Within r2SCAN + SOC, the Fe-Co compound Fe5Co in Cmmm is found to have a magnetization due to electron spin of 2.53 T.